Simulation summary

| formula | space group | theory | total spin moment [μB per formula unit] |
|---|---|---|---|
| YSc2Ga | P4/mmm | DFT (r2SCAN) | 0.45 |
| cubic perovskite cesium calcium fluoride | Pm-3m | DFT (r2SCAN) | 0.00 |